Computed values

Task: estimate the r2SCAN result for cubic Fe4HfMg (F-43m).
Answer: Hf 5d electron count per atom (filled states) 3.4, occupied Hf 5d band center relative to the Fermi level -2.18 eV, Fe 3d electron count per atom (filled states) 6.8 and occupied Fe 3d band center relative to the Fermi level -2.29 eV

Task: estimate the r2SCAN result for orthorhombic ZnCo2Zr2 (Immm).
Answer: Drude plasma energy ħΩ_p 3.25 eV, Fermi-surface rms average of vF 3.30 ×10⁵ m/s, resistivity–mean free path product (ρλ) 17.5 ×10⁻¹⁶ Ω m², ωp,min 2.33 eV, largest principal plasma frequency 4.06 eV and ρλ product along the best axis 12.6 ×10⁻¹⁶ Ω m²

Task: estimate the r2SCAN shifted to the HSE06 gap result for rhombohedral CeLi8Se6 (R-3).
Answer: refractive index perpendicular to the c axis at 589 nm 2.56 and real part of the refractive index for E ∥ c at 589 nm 2.62

Q: What does r2SCAN give for orthorhombic BaSnF4 (barium tin tetrafluoride) (Cmcm)?
A: The energy above the ground-state hull is 93 meV atom⁻¹, the cohesive energy per atom is 4.71 eV/atom, the density ρ is 4.41 g/cm³ and the heat of formation with spin-orbit effects included is -3.240 eV/atom.
In the lab, BaSnF4 (tetragonal, P4/nmm) shows a density of 5.15 g/cm³ (X-ray density).

Task: estimate the r2SCAN+U result for LiNbO3-type ScFeO3 (300 K).
Answer: cubic anharmonic force as a percentage of the harmonic force at classical thermal displacements 15, percentage contribution of four-phonon processes to the scattering of heat-carrying phonons 5 and wave-like tunneling share of κL in percent 4

Task: estimate the r2SCAN+U result for C-type dicerium trioxide.
Answer: splitting between the top valence band and the next same-spin band 0.00 eV

Task: estimate the r2SCAN + SOC result for tetragonal Pd2FeTi (P4/mmm).
Answer: magnetization due to electron spin 0.37 T

Q: What does r2SCAN give for monoclinic Hg2PCl2 (C2/m)?
A: The r2SCAN gap without SOC is 1.95 eV.

Q: What does r2SCAN + SOC give for hole-type charge carriers in rhombohedral YScO3 (yttrium orthoscandate) (R-3)?
A: The S (600 K, doping 1e+18 cm⁻³) is 871 uV/K, the S (600 K, doping 1e+19 cm⁻³) is 672 uV/K, the S (600 K, doping 1e+20 cm⁻³) is 474 uV/K and the S (600 K, doping 1e+21 cm⁻³) is 276 uV/K.

Task: estimate the HSE06 result for a randomly mixed alloy of GaP0.031N0.969 (F-43m).
Answer: theoretical electronic band gap 2.76 eV

Q: What does r2SCAN give for rhombohedral RbSbF6 (rubidium hexafluoroantimonate) (R-3) (remark: without LO-TO splitting)?
A: The ω_max(Γ) is 638 cm-1.

Task: estimate the r2SCAN+U result for cubic Pu2BaO4 (Fd-3m).
Answer: energy above the ground-state hull 0.0 meV atom⁻¹ and density ρ 8.44 g/cm³

Q: What does r2SCAN give for orthorhombic Zn4Ba3Ge4 (Immm) (remark: metallic, and in good metals electrons carry most of the heat)?
A: The bulk/shear modulus ratio is 1.42, the longitudinal sound velocity is 4.08 km/s, the transverse acoustic velocity is 2.46 km/s, the average sound velocity is 2.72 km/s, the characteristic Debye temperature Θ is 278 K and the minimum lattice contribution to the thermal conductivity is 0.59 W/m·K.

Q: What does r2SCAN give for a B3 magnesium telluride(331) slab (remark: may be polar)?
A: The surface formation energy is 0.56 J m-2.

Task: estimate the r2SCAN+rVV10 result for a monoclinic CeTl2P2S7(001) slab (P21/c) (outermost layer S, subsurface S and Tl).
Answer: surface formation energy 0.51 J m-2

Q: What does r2SCAN+rVV10 give for Y6BiAs2Se3 (C2/m)?
A: The elastic stiffness C11 is 171 GPa, the elastic stiffness C12 is 27.5 GPa, the elastic stiffness C13 is 31.0 GPa, the elastic stiffness C22 is 142 GPa, the elastic stiffness C23 is 68.1 GPa and the elastic stiffness C33 is 134 GPa.

Q: What does HSE06 + SOC give for mobile electrons in orthorhombic SnZn2GeN4 (Pmn21)?
A: The S (300 K, doping 1e+18 cm⁻³) is -271 uV/K, the S (300 K, doping 1e+19 cm⁻³) is -105 uV/K and the S (300 K, doping 1e+20 cm⁻³) is -28 uV/K.

Task: estimate the r2SCAN+rVV10 result for monoclinic InMgF3 (C2/m).
Answer: specific heat cv at 298 K 0.547 J/(g K)

Task: estimate the r2SCAN with HSE06 band edges result for Sn replacing Bi in rhombohedral LuBiB2O6 (R-3).
Answer: transition level (+/−) above Ev 2.82 eV and transition level (+/−) below Ec 2.43 eV

Task: estimate the r2SCAN+rVV10 result for Tl2PbI2Br2 (I4/mmm).
Answer: electron DOS mass mde 1.7 m₀, conduction-band effective DOS at 300 K 5.4e+19 cm⁻³, energy difference between the first and second conduction bands 0.00 eV, mh* 0.30 m₀, effective hole mass for density of states calculations 0.57 m₀ and hole effective density of states (Nv) at 300 K 1.1e+19 cm⁻³

Q: What does r2SCAN give for trigonal TiDySbO6 (P312)?
A: The density ρ is 6.33 g/cm³ and the energy relative to competing phases is 25 meV atom⁻¹.

Q: What does r2SCAN give for cubic Mg4P6ON12 (I-43m) (remark: signs depend on the cell's orientation)?
A: The linear electro-optic coefficient r41 is -1.21 pm/V.

Task: estimate the mTASK result for triclinic In2Ag2SeSTe2 (P1).
Answer: electron band mass 0.13 m₀

Task: estimate the PET-OMAD-S (machine-learned potential) result for Pt2CuZn (I4/mmm).
Answer: lowest optical-branch frequency at the BZ center (negative for an imaginary mode) 100.7 cm-1